Computed values

DFT (PBE) gives rocksalt NiO (remark: not the ground state) a total spin moment of 1.51 μB per formula unit.

r2SCAN meta-GGA gives orthorhombic K2NaTlCa4Re4O20 in Pmma a total spin moment of 0.00 μB per formula unit.

r2SCAN meta-GGA predicts that tetragonal CaLa5S8 in I-4 has a total spin moment of 0.00 μB per formula unit.

r2SCAN meta-GGA gives tetragonal Li4Ag5CuCd4In8Ga2S24 in P-4 a total spin moment of 0.00 μB per formula unit.